Calculated properties

According to DFT-HSE06, a carbon–oxygen defect pair (C_Si–O_i) in beta-silicon nitride (remark: some electrons of C_Si–O_i(-6) may be the host's own; C_Si–O_i(-6) may not be converged; C_Si–O_i can rearrange into a lower defect; shallow levels aren't counted) has a lowest stable charge state q_min of -6 e.